Computed values

With r²SCAN, we obtain for Ca₃Al₅ (P6₃/mmc, No. 194) a volume-specific absorption cross-section σ_abs/V of a small sphere in H₂O (400–700 nm) of 16 μm²/μm³ and a volume-specific absorption cross-section σ_abs/V of a small sphere in H₂O (700–1350 nm) of 5.4 μm²/μm³.
Calculations on LaScIr (Pnma, No. 62) with r²SCAN yield a volume-specific absorption cross-section σ_abs/V of a small sphere in H₂O (400–700 nm) of 15 μm²/μm³ and a volume-specific absorption cross-section σ_abs/V of a small sphere in H₂O (700–1350 nm) of 6.8 μm²/μm³.
Calculations on BaCu₂Sn₂ (C2/m, No. 12) with r²SCAN yield a volume-specific absorption cross-section σ_abs/V of a small sphere in H₂O (400–700 nm) of 16 μm²/μm³ and a volume-specific absorption cross-section σ_abs/V of a small sphere in H₂O (700–1350 nm) of 7.1 μm²/μm³.
Calculations on HfNi₄Rh (F4̄3m, No. 216) with r²SCAN yield a volume-specific absorption cross-section σ_abs/V of a small sphere in H₂O (400–700 nm) of 16 μm²/μm³ and a volume-specific absorption cross-section σ_abs/V of a small sphere in H₂O (700–1350 nm) of 3.6 μm²/μm³.
Calculations on Ir₃In₂Sn₂ (C2/m, No. 12) with r²SCAN yield a volume-specific absorption cross-section σ_abs/V of a small sphere in H₂O (400–700 nm) of 19 μm²/μm³ and a volume-specific absorption cross-section σ_abs/V of a small sphere in H₂O (700–1350 nm) of 5.7 μm²/μm³.
Calculations on Pd₈Cu (I4/mmm, No. 139) with r²SCAN yield a volume-specific absorption cross-section σ_abs/V of a small sphere in H₂O (400–700 nm) of 15 μm²/μm³ and a volume-specific absorption cross-section σ_abs/V of a small sphere in H₂O (700–1350 nm) of 3.0 μm²/μm³.
Calculations on ScCoRuGe (F4̄3m, No. 216) with r²SCAN yield a volume-specific absorption cross-section σ_abs/V of a small sphere in H₂O (400–700 nm) of 11 μm²/μm³ and a volume-specific absorption cross-section σ_abs/V of a small sphere in H₂O (700–1350 nm) of 3.2 μm²/μm³.
With r²SCAN, we obtain for Ag2GaAl2 (P-3m1) a volume-specific absorption cross-section σ_abs/V of a small sphere in H₂O (400–700 nm) of 5.1 μm²/μm³ and a volume-specific absorption cross-section σ_abs/V of a small sphere in H₂O (700–1350 nm) of 1.2 μm²/μm³.